First-principles data

LaNi2Cu (R-3m); r²SCAN; Ni–Cu nearest-neighbor distance: 2.48 angstrom; La–Ni nearest-neighbor distance: 2.89 angstrom; La–Cu nearest-neighbor distance: 2.94 angstrom
NaLiPb2Br6 (R3); r²SCAN+rVV10; Li–Br nearest-neighbor distance: 2.70 angstrom; Na–Br nearest-neighbor distance: 2.85 angstrom; Pb–Br nearest-neighbor distance: 3.01 angstrom
ordered BaTe₀.₈S₀.₂ (Immm, no. 71); r²SCAN+rVV10; Ba–S nearest-neighbor distance: 3.27 angstrom; Ba–Te nearest-neighbor distance: 3.44 angstrom
Fe₃Ni (Cmmm, no. 65); r²SCAN; Fe–Ni nearest-neighbor distance: 2.42 angstrom; Fe–Fe nearest-neighbor distance: 2.47 angstrom
AgAlBr₃Cl (P1, no. 1); r²SCAN+rVV10; Al–Cl nearest-neighbor distance: 2.15 angstrom; Al–Br nearest-neighbor distance: 2.31 angstrom; Ag–Cl nearest-neighbor distance: 2.62 angstrom
EuCuSF (P4/nmm, no. 129); r²SCAN; Cu–S nearest-neighbor distance: 2.41 angstrom; Eu–F nearest-neighbor distance: 2.46 angstrom
Rb3CaAs2O6 (P-3m1); r²SCAN; As–O nearest-neighbor distance: 1.73 angstrom; Ca–O nearest-neighbor distance: 2.35 angstrom; Rb–O nearest-neighbor distance: 2.96 angstrom
Mg₃Ga₂ (R3̄c, no. 167); r²SCAN; Ga–Ga nearest-neighbor distance: 2.68 angstrom; Mg–Ga nearest-neighbor distance: 2.76 angstrom
BiInTa₂O₈ (P1̄, no. 2); r²SCAN; Ta–O nearest-neighbor distance: 1.89 angstrom; In–O nearest-neighbor distance: 2.10 angstrom; Bi–O nearest-neighbor distance: 2.21 angstrom
AuAlSe₂ (Ibam, no. 72); r²SCAN+rVV10; Al–Se nearest-neighbor distance: 2.42 angstrom; Au–Se nearest-neighbor distance: 2.45 angstrom
La₂NiRhSn₄ (Amm2, no. 38); r²SCAN; Ni–Sn nearest-neighbor distance: 2.47 angstrom; Rh–Sn nearest-neighbor distance: 2.56 angstrom; La–Sn nearest-neighbor distance: 3.38 angstrom
diantimony tritelluride (Sb₂Te₃) (Fdd2, no. 43); r²SCAN+rVV10; Sb–Te nearest-neighbor distance: 2.89 angstrom
Ti₂MoSi₆ (C222, no. 21); r²SCAN; Si–Si nearest-neighbor distance: 2.52 angstrom; Ti–Si nearest-neighbor distance: 2.55 angstrom; Mo–Si nearest-neighbor distance: 2.57 angstrom
TeSe2 (C2/m); r²SCAN+rVV10; Se–Se nearest-neighbor distance: 2.37 angstrom; Te–Se nearest-neighbor distance: 2.82 angstrom
NaLiSnSe₂ (C2/m, no. 12); r²SCAN+rVV10; Li–Se nearest-neighbor distance: 2.49 angstrom; Sn–Se nearest-neighbor distance: 2.69 angstrom; Na–Se nearest-neighbor distance: 2.85 angstrom
Pd₅AgGe₂ (Immm, no. 71); r²SCAN; Pd–Ge nearest-neighbor distance: 2.45 angstrom; Pd–Ag nearest-neighbor distance: 2.86 angstrom
Pd4Pt3Ag2 (C2/m); r²SCAN; Ag–Ag nearest-neighbor distance: 2.75 angstrom; Pd–Pd nearest-neighbor distance: 2.75 angstrom; Pt–Pt nearest-neighbor distance: 2.75 angstrom
SrEuTe₂ (R3̄m, no. 166); r²SCAN+rVV10; Eu–Te nearest-neighbor distance: 3.28 angstrom; Sr–Te nearest-neighbor distance: 3.32 angstrom
SrPu₄O₁₂ (C2/m, no. 12); r²SCAN; Pu–O nearest-neighbor distance: 1.84 angstrom; Sr–O nearest-neighbor distance: 2.57 angstrom
La(SeO₃)F (P2₁/c, no. 14); r²SCAN; Se–O nearest-neighbor distance: 1.68 angstrom; La–F nearest-neighbor distance: 2.39 angstrom; La–O nearest-neighbor distance: 2.46 angstrom
Hf₄PtCu (Cmmm, no. 65); r²SCAN; Hf–Cu nearest-neighbor distance: 2.85 angstrom; Hf–Pt nearest-neighbor distance: 2.85 angstrom
PbBiMnO6 (P-31c); r²SCAN; Mn–O nearest-neighbor distance: 1.90 angstrom; Bi–O nearest-neighbor distance: 2.11 angstrom; Pb–O nearest-neighbor distance: 2.36 angstrom
MgNiBr₄ (R3̄m, no. 166); r²SCAN+U+rVV10; Ni–Br nearest-neighbor distance: 2.57 angstrom; Mg–Br nearest-neighbor distance: 2.65 angstrom
Zr2Pt2InBi (I-42d); r²SCAN; Zr–Pt nearest-neighbor distance: 2.73 angstrom; Pt–In nearest-neighbor distance: 2.77 angstrom; Pt–Bi nearest-neighbor distance: 2.81 angstrom
β-copper(II) orthovanadate; r²SCAN; V–O nearest-neighbor distance: 1.67 angstrom; Cu–O nearest-neighbor distance: 1.90 angstrom
C₁₈H₁₀O₄ (P1̄, no. 2); r²SCAN+rVV10; C–H nearest-neighbor distance: 1.08 angstrom; C–O nearest-neighbor distance: 1.21 angstrom; C–C nearest-neighbor distance: 1.35 angstrom
CsYSnCl₆ (P312, no. 149); r²SCAN+rVV10; Y–Cl nearest-neighbor distance: 2.64 angstrom; Sn–Cl nearest-neighbor distance: 2.83 angstrom; Cs–Cl nearest-neighbor distance: 3.43 angstrom
Y4CuS3 (Cmmm); r²SCAN; Y–Cu nearest-neighbor distance: 2.76 angstrom; Y–S nearest-neighbor distance: 2.78 angstrom
RbFeCoP₂ (I4̄m2, no. 119); r²SCAN; Co–P nearest-neighbor distance: 2.21 angstrom; Fe–P nearest-neighbor distance: 2.21 angstrom; Rb–P nearest-neighbor distance: 3.49 angstrom
Cr₂TiS₄ (Cm, no. 8); r²SCAN; Cr–S nearest-neighbor distance: 2.38 angstrom; Ti–S nearest-neighbor distance: 2.39 angstrom
FeNi₂Zn (Pmmm, no. 47); r²SCAN; Fe–Ni nearest-neighbor distance: 2.48 angstrom; Ni–Zn nearest-neighbor distance: 2.51 angstrom
Ca₆In₅Sn (Cmmm, no. 65); r²SCAN; Ca–In nearest-neighbor distance: 3.25 angstrom; Ca–Sn nearest-neighbor distance: 3.29 angstrom